Simulation summary

According to a dielectric-dependent hybrid+SOC, SrSnO3/CaZr0.75Hf0.25O3 on PbHf0.5Ti0.5O3(001) has a hole barrier from the first layer into the second of -0.222 eV, a theoretical first layer's gap of 4.383 eV and a theoretical second layer's gap of 6.223 eV.